DFT results

With r²SCAN+rVV10, we obtain for an I4/mcm SrS₂(100)/P-3m1 La₂O₂S(01-11) junction a W_sep of 0.72 J/m^2, a minimum distance across the interface d_min of 2.52 Å and an interface dipole potential step ΔV of 0.67 eV.

Calculations on Sc₂BiO₂ in #139 with DFT-r2SCAN yield a free-carrier plasma energy without interband screening of 5.06 eV, a minimum principal-axis bare plasma energy ħω_p,min of 0.39 eV, an energy of the lowest-lying plasmon of 1.87 eV, an energy width of the transparent range above the plasmon of 0.00 eV, a solar absorptance αs (opaque) of 50 % and a light transmittance τv of a 10 nm layer of 55 %.